Simulation summary

RbSbF6 in R-3
functional: DFT (r2SCAN)
calculated band gap: 6.28 eV

Y2ScInN4 in I-4m2, (100) facet, 12.0 Å film
functional: DFT-PBE
calculated direct band gap: 1.146 eV